Task: estimate the r2SCAN+rVV10 result for BaPaN₂ in #227.
Answer: magnetic moment 0.00 μB/formula unit

Task: estimate the r²SCAN result for LiZnAsO₃ in #2.
Answer: magnetic moment per formula unit 0.00 μB

Task: estimate the LAK result for CoCu₂Al₃ in #123.
Answer: total spin moment per formula unit 0.75 μB

Task: estimate the r²SCAN result for HgP in #166.
Answer: total magnetic moment 0.00 μB per formula unit